Crystal, Symmetry, Case, Functional, Longest Al bond length in the first coordination shell [Å], Mean lateral strain ε_lat [%]
GaAl2P3, Imm2, -1% uniaxial strain along [100], DFT-r2SCAN, 2.367, 0.236